Simulation summary

With r2SCAN+U, we obtain for neodymium orthoferrite [R-3c] a maximum altermagnetic spin splitting of 0.10 eV, an avg. altermagnetic splitting ΔE_avg of 0.019 eV and an energy of the lowest non-altermagnetic order relative to the lowest altermagnetic order of 74.1 meV per magnetic atom.